DFT results

HSE06 predicts that CsRbCa$_{2}$Sb$_{2}$ (P4mm, no. 99) has a unit cell volume of 256.1 Å³ and a number of formula units Z of 1. LDA gives Mg$_{3}$Sc$_{2}$Ru (P4/mmm, no. 123) a unit cell volume of 118.8 Å³, a number of formula units Z of 1 and a volume per atom of 19.79 Å³.